crystal  symmetry  theory  result
Hf3Co3GeSi2  P-6  MACE-MPA-0 (machine-learned potential)  unit-cell volume (9 atoms) 133.1 Å³
K2MgH4  I4/mmm  PET-OMat-S+D3(BJ) (machine-learned potential)  unit-cell volume (14 atoms) 210.1 Å³; volume per atom 15.01 Å³
La3Pd4Zn4  Immm  GGA-PBEsol  unit-cell volume (22 atoms) 435.6 Å³; volume per atom 19.80 Å³
Cd2HgZnTe4  Cm, no. 8  PET-OMat-S (machine-learned potential)  unit-cell volume 1062 Å³; number of formula units Z 4
SrPdAuSi2  I-4m2, no. 119  HSE  unit-cell volume 191.1 Å³; number of atoms in the cell 10
NbXeF7  P-1, no. 2  r2SCAN+rVV10  unit-cell volume 596.9 Å³; number of atoms in the cell 36
InSnF4  P-1  r²SCAN  unit-cell volume (Z = 2) 220.0 Å³
Cs2NaTlF6  Fm-3m, no. 225  HSEsol  unit-cell volume 712.8 Å³; number of formula units Z 4